Simulation summary

compound	space group	method	remark	result
Ti2GeO6	C2	GGA-PBEsol	doubtful	volume of the unit cell (18 atoms) 307.3 Å³
SiGe3	I-42d	r²SCAN	-	volume of the unit cell 352.6 Å³; number of formula units Z 4
Ti2SiAsTe2	P-4m2	r2SCAN+D3(BJ)	-	conventional cell volume (6 atoms) 124.1 Å³
Pb2TeS	R-3m	PET-OMat-S (machine-learned potential)	-	unit cell volume (hexagonal axes, 12 atoms) 372.2 Å³
La6InGe2	P-62m	PET-OMat-S (machine-learned potential)	-	volume of the conventional unit cell (Z = 1) 277.7 Å³; volume per atom 30.86 Å³
GeSiC	Imm2	PET-OMat-S (machine-learned potential)	-	cell volume V (12 atoms) 173.9 Å³
FePd2Be3	P4/mmm	GGA-PBEsol	-	unit cell volume (Z = 1) 61.20 Å³
PbZn3S2Se2	Pmm2	PET-MAD-S 1.6 (machine-learned potential)	-	volume of the conventional unit cell 195.7 Å³; number of atoms in the cell 8
C11b FeAl2	-	r²SCAN	-	cell volume V 75.90 Å³; number of atoms in the cell 6; volume per atom 12.65 Å³
RbKAuSb	Pmmn	r2SCAN+rVV10	-	conventional cell volume 555.4 Å³; number of atoms in the cell 16
Sc6Bi3TeSe2	C2/m	HSE	-	unit cell volume 580.9 Å³; number of formula units Z 2
sodium yttrium oxide (NaYO2)	R-3m	MACE-MPA-0 (machine-learned potential)	-	volume of the unit cell (hexagonal axes, 12 atoms) 171.3 Å³